Calculated properties

r²SCAN run on LuCoC2 (space group Amm2), (011) surface, ending in half a plane of Lu over C and, on the other side, ending in half a plane of Lu over Co finished: mean surface energy = 2.73 J/m², mean tensile surface stress averaged over directions = -0.7 N/m
r2SCAN+rVV10 run on AlCs2KSb2 (space group Ibam) finished: electron mass (along c) = 0.30 m_e, electron mass (along a) = 0.68 m_e, electron mass (along b) = 0.68 m_e
r2SCAN+rVV10 run on AgAlS2(101)/GaAs(110) finished: work of separation = 0.57 J/m², shortest distance across = 2.31 Å, interface dipole = 0.40 eV
GW (G0W0 from r2SCAN) run on MgCdTeSe (space group R3m) finished: calculated least direct gap = 2.30 eV, quasiparticle weight at valence top = 0.78, quasiparticle weight at conduction bottom = 0.81, calculated band gap with spin-orbit coupling = 2.04 eV, calculated least direct gap with spin-orbit coupling = 2.04 eV
r²SCAN run on gallium(II) oxide (space group Imm2) finished: largest Pockels coefficient = 1.27 pm/V, largest n3r = 9.53 pm/V, largest n3r over the permittivity along the field = 1.35 pm/V
r²SCAN run on CuZnZr2 (space group P4/mmm) finished: interband ε2 (0.5 eV) = 36, interband ε2 (0.75 eV) = 36, interband ε2 (1 eV) = 35, interband ε2 (1.25 eV) = 29, interband ε2 (1.5 eV) = 24, interband ε2 (2 eV) = 21
r²SCAN run on Cs3O6OsRb2 (space group C2/m) finished: mean spins with what they induce (Os) = 0.99 μB
r2SCAN+D4 run on zirconium(II) chloride (space group P6_3/mmc) finished: density = 4.10 g/cm³, energy above competing phases = -92 meV/atom